Hg2Zn2SeTe3 [P-4m2] was studied in DFT-PBEsol, where its lowest optical phonon at the zone centre (negative if imaginary) equals 19.34 cm⁻¹.